First-principles data

We ran rVV10 on GeSnO2 (#36) and found that its volume of the unit cell is 273.1 Å³ and its number of formula units Z is 4.

When magnesium hafnate (#161) is calculated with DFT (r2SCAN), the unit-cell volume (hexagonal axes) is 340.8 Å³ and the number of formula units Z is 6.

When Ga2HfS4 (#164) is calculated with r²SCAN+rVV10, the cell volume is 307.2 Å³ and the number of formula units Z is 2.

When Y2Sc3N5 (#166) is calculated with DFT-LDA, the unit cell volume (hexagonal axes, Z = 3) is 363.8 Å³.

We ran MACE-MPA-0 (machine-learned potential) on Y2Ga3N5 (#139) and found that its volume of the conventional unit cell is 248.3 Å³ and its number of formula units Z is 2.

When Cu2HgSiS4 (#82) is calculated with DFT (r2SCAN), the cell volume is 308.3 Å³ and the number of formula units Z is 2.

We ran DFT (PBEsol) on Nb2MoO8 (#35) and found that its unit-cell volume is 304.9 Å³ and its number of atoms in the cell is 22.

When C3H9ClSn (#11) is calculated with HSE06+D3, the volume of the unit cell is 339.0 Å³ and the number of atoms in the cell is 28.

We ran optB88-vdW on demicheleite-(I) (bismuth sulfide iodide) and found that its unit cell volume (12 atoms) is 379.4 Å³.

We ran DFT (r2SCAN) on Hf2VIn (#123) and found that its volume of the conventional unit cell is 78.71 Å³ and its number of atoms in the cell is 4.

When Pt5Te7 (#156) is calculated with r²SCAN+D4, the unit cell volume is 313.7 Å³ and the number of formula units Z is 1.

We ran optB86b-vdW on α-titanium silicocarbide and found that its cell volume V is 143.3 Å³ and its number of atoms in the cell is 12.

We ran SOGGA11 on Mn2Pt3Au3 (#47) and found that its conventional cell volume (Z = 1) is 127.2 Å³ and its volume per atom is 15.90 Å³.

We ran optB88-vdW on Mg4IrRhGe2 (#187) and found that its unit cell volume (8 atoms) is 140.0 Å³ and its volume per atom is 17.50 Å³.

We ran DFT (r2SCAN) on D022 NbAl3 (I4/mmm) and found that its volume of the unit cell (Z = 2) is 125.7 Å³.

When AgAl3 (Pmmn) is calculated with DFT (r2SCAN), the cell volume (Z = 2) is 129.2 Å³.

We ran MACE-MPA-0 (machine-learned potential) on platinum dialuminide (#123) (remark: doubtful: it relaxed to a cell whose proportions differ from the given one's by over 8%) and found that its unit cell volume is 52.85 Å³, its number of atoms in the cell is 3 and its volume per atom is 17.62 Å³.

We ran r²SCAN+rVV10 on Pd2B (#58) and found that its cell volume (Z = 2) is 75.30 Å³.

We ran rVV10 on Janus SnSSe (#156) and found that its unit cell volume (3 atoms) is 75.86 Å³.

When Ba4TiSn3Si12O36 (P312) is calculated with DFT (r2SCAN), the conventional cell volume is 773.4 Å³, the number of atoms in the cell is 56 and the volume per atom is 13.81 Å³.

When BeZn3Te4 (#215) is calculated with PBEsol+U+D3(BJ)-ATM, the unit-cell volume (Z = 1) is 205.4 Å³.

We ran MACE-MPA-0 (machine-learned potential) on LaRh2NiB (P4/mmm) and found that its unit cell volume is 75.87 Å³ and its number of atoms in the cell is 5.

We ran DFT (PBE) on PbCaZr2O6 (#123) and found that its cell volume (Z = 1) is 143.0 Å³.

When SrHgSi (P63/mmc) is calculated with DFT (PBEsol), the unit-cell volume is 152.5 Å³ and the number of formula units Z is 2.

We ran hybrid DFT (HSE06) on Ti2InC MAX phase and found that its volume of the conventional unit cell is 118.6 Å³, its number of formula units Z is 2 and its volume per atom is 14.83 Å³.

When vanadium digermanide (#62) is calculated with DFT (PBEsol), the volume of the conventional unit cell is 179.1 Å³, the number of formula units Z is 4 and the volume per atom is 14.92 Å³.

We ran DFT (PBEsol) on Y2Sc4InGaN8 (#6) and found that its cell volume V is 190.6 Å³ and its number of atoms in the cell is 16.

When Sr2Cu3Al (#8) is calculated with DFT (PBEsol), the conventional cell volume is 251.0 Å³ and the number of formula units Z is 2.

When K2AuBi (#63) is calculated with AM05, the cell volume V is 569.8 Å³, the number of atoms in the cell is 16 and the volume per atom is 35.61 Å³.

We ran DFT (r2SCAN) on ZrCoSn (P-62m) and found that its unit cell volume is 158.8 Å³, its number of atoms in the cell is 9 and its volume per atom is 17.65 Å³.

When PdGeI4 (#140) is calculated with rev-vdW-DF2, the unit cell volume (Z = 4) is 783.8 Å³.

We ran rVV10 on Pt2Se3Te (#156) and found that its volume of the unit cell is 137.2 Å³ and its number of atoms in the cell is 6.